{"compound": "Ga2Al2NSb3", "space_group": "Cm", "method": "LDA", "unit cell volume [Å³]": 361.7, "number of formula units Z": 2, "volume per atom [Å³]": 22.60}
{"compound": "orthorhombic SrLuCuS3", "space_group": "No. 63", "method": "r²SCAN", "unit cell volume [Å³]": 505.2, "number of formula units Z": 4}
{"compound": "tetragonal Zr3Sc3Ru2Au4", "space_group": "No. 139", "method": "AM05", "unit cell volume (24 atoms) [Å³]": 436.5}
{"compound": "tetragonal RhAu4", "space_group": "No. 87", "method": "r²SCAN", "unit cell volume (Z = 2) [Å³]": 167.3, "volume per atom [Å³]": 16.73}